DFT results

Q: What does DFT (PBEsol) give for orthorhombic Ge4SSeTe2 in Cmmm, #65?
A: The cell volume is 369.3 Å³ and the number of formula units Z is 2.

Task: estimate the r2SCAN meta-GGA result for HfNTe in R-3m.
Answer: cell volume (hexagonal axes, 18 atoms) 376.6 Å³ and volume per atom 20.92 Å³